Simulation summary

## Ni5AuAl6 [Cmmm]
r²SCAN results
density of states at the Fermi level with spin-orbit coupling: 0.34 per eV per atom

## Ti4NiIr3 [I4/mmm, no. 139]
r²SCAN results
density of states at the Fermi level with spin-orbit coupling: 1.05 per eV per atom
E_coh (SOC): 6.08 eV/atom

## Hf3V3N [Fd-3m]
r²SCAN results
density of states at the Fermi level with spin-orbit coupling: 0.89 per eV per atom
E_coh (SOC): 5.85 eV/atom

## Ca2Zn2Bi3 [C2/m]
r²SCAN+rVV10 results
density of states at the Fermi level with spin-orbit coupling: 0.06 per eV per atom

## K2IrS2 [Immm, no. 71]
r²SCAN results
density of states at the Fermi level with spin-orbit coupling: 0.53 per eV per atom
E_coh (SOC): 3.70 eV/atom

## LaZrSb2 [R-3m, no. 166]
r²SCAN+rVV10 results
density of states at the Fermi level with spin-orbit coupling: 0.57 per eV per atom

## Hf2Ti3N4 [P-3m1, no. 164]
r²SCAN results
density of states at the Fermi level with spin-orbit coupling: 0.38 per eV per atom
E_coh (SOC): 6.75 eV/atom

## MoIr2Si3 [Pmc2_1, no. 26]
r²SCAN results
density of states at the Fermi level with spin-orbit coupling: 0.69 per eV per atom

## La2IrIn [P4/mmm]
r²SCAN results
density of states at the Fermi level with spin-orbit coupling: 0.65 per eV per atom

## UNbB4 [P6/mmm, no. 191]
r²SCAN results
density of states at the Fermi level with spin-orbit coupling: 0.35 per eV per atom

## Th2CoAu [P21/m]
r²SCAN results
density of states at the Fermi level with spin-orbit coupling: 0.71 per eV per atom

## Cu2At3 [Imm2, no. 44]
r²SCAN+rVV10 results
density of states at the Fermi level with spin-orbit coupling: 0.50 per eV per atom

## Ag2Au4Sb [I4/mmm, no. 139]
r²SCAN results
density of states at the Fermi level with spin-orbit coupling: 0.35 per eV per atom